DFT results

| crystal | symmetry | system | functional | remark | result | lab value |
|---|---|---|---|---|---|---|
| CdSiP2 | I-42d | P vacancy | DD-RSH-CAM | further charges may be stable | (+/3+) charge transition level above the VBM 0.30 eV; (+/3+) charge transition level below the CBM 1.74 eV; (0/+) charge transition level above the VBM 0.82 eV; donor ionization energy (0/+) 1.22 eV; acceptor ionization energy (−/0) 1.07 eV; (−/0) charge transition level below the CBM 0.98 eV | - |
| Ba₂AgGaS₄ | P2₁/c, no. 14 | - | r²SCAN+rVV10 | - | energy above the convex hull 0.0 meV/atom; atomization energy per atom 4.46 eV per atom; ρ_calc 4.73 g/cc | - |
| MnVS3 | P21/m | - | r2SCAN | - | plasma frequency 1.32 eV; r.m.s. Fermi speed 1.97 ×10⁵ m/s; electrical resistivity times electron MFP 58.1 ×10⁻¹⁶ Ω m²; smallest intraband plasma frequency 0.69 eV; ωp,max 1.87 eV; ρλ product along the best axis 29.4 ×10⁻¹⁶ Ω m² | - |
| CrPd₁₂Sn₃ | P4/mmm, no. 123 | - | r2SCAN | - | N(EF) 0.55 per eV per atom | - |
| MgPd₄Cu₃ | P4/mmm, no. 123 | - | r2SCAN | - | unscreened Drude plasma energy 5.69 eV; lowest of the three principal unscreened plasma energies 5.56 eV; negative of the ratio of the real to the imaginary part of the permittivity at 633 nm 0.47; absorptance averaged over the solar spectrum in the opaque limit 37 %; light transmittance τv of a 10 nm layer 26 %; hyperbolic spectral bandwidth Δ(ħω) 0.00 eV | - |
| BaSn2GeBr8 | P2/m | - | r²SCAN+rVV10 | - | average volume per atom 34.9 Å3/atom | - |
| NaZn₅ | P6/mmm, no. 191 | - | r2SCAN | - | average Na Bader charge 0.81 e; average Zn Bader charge -0.16 e | - |
| Sm₂SiO₄Se | Pbcm, no. 57 | - | r2SCAN | - | wavenumber shift per unit pressure of the highest-lying mode 5.5 cm-1/GPa; mode Grüneisen parameter γ of the highest optical phonon 0.65; minimum mode Grüneisen parameter γ_min (ω ≥ 50 cm-1) -0.9; K 115 GPa | - |
| Ag2CdSiSe2S2 | Fmm2 | - | r2SCAN | - | second-order elastic constant C11 81.3 GPa; second-order elastic constant C12 39.3 GPa; second-order elastic constant C13 48.8 GPa; second-order elastic constant C22 91.8 GPa; second-order elastic constant C23 51.8 GPa; second-order elastic constant C33 73.5 GPa | - |
| yttrium scandium aluminum garnet | Ia-3d, no. 230 | on the r2SCAN structure | G0W0@PBE | - | computed energy gap 6.77 eV | band gap 6.0 eV (garnet, 298 K) |
| CoPtNi₂Si₅ | P3m1, no. 156 | - | LDA | - | electronic DOS in a window of about ±0.2 eV centered on the Fermi energy 0.386 states/eV per atom | - |
| Ti₅CuSb₃ | P6₃/mcm, no. 193 | - | r2SCAN | - | mean atoms-in-molecules (AIM) basin volume for Ti 11.7 Å^3; mean atoms-in-molecules (AIM) basin volume for Cu 16.8 Å^3; mean atoms-in-molecules (AIM) basin volume for Sb 27.3 Å^3 | - |